First-principles data

Ru2EuGe2(101) surface [I4/mmm, No. 139], top layer half a plane of Eu, then Ru; r2SCAN; surface relaxation Δz of the outer Eu atoms (relative to the slab center, outward positive) -0.25 Å
Ga2Y4S [C2/m, No. 12]; r2SCAN; formation energy per atom -1.09 eV per atom
VO12S3(010) surface [P-1, No. 2], top layer O, then 4 O; r2SCAN+rVV10; isotropic surface stress f (tensile positive) 0.4 N/m
ZrNi3(10-10) on B(10-11); r2SCAN+rVV10; minimum atom–atom distance between film and substrate 1.99 Å; dipole-induced potential shift at the interface -0.68 eV